Cu4Sn7S16 [R3m] was studied in hybrid DFT (HSE06), where its unit cell volume (hexagonal axes) equals 1737 Å³, its number of atoms in the cell equals 81 and its volume per atom equals 21.45 Å³.